DFT results

With DFT-r2SCAN, we obtain for Ti<sub>3</sub>NbNiCu<sub>3</sub> (Pmm2) a mean distance from Nb to its 14 nearest neighbours of 2.869 Å.